DFT results

Formula; Symmetry; Method; Result
zinc-blende CdSe; F-43m; r2SCAN; "cell volume V 231.3 Å³; number of formula units Z 4"
triclinic C4H5IN2O; P-1; r2SCAN+D3(BJ); cell volume V (Z = 2) 307.8 Å³
monoclinic Zn3Mg3Ni4Sr2; P2/m; PBEsol; "cell volume V 214.6 Å³; number of atoms in the cell 12"
cubic V12As3P; Fm-3; PET-MAD-S 1.6 (machine-learned potential); "cell volume V 819.1 Å³; number of formula units Z 4"